DFT results

* KCmTe2 (R-3m): r2SCAN+rVV10 hole mass (in the ab plane) 0.44 m_e, hole mass (along c) 2.6 m_e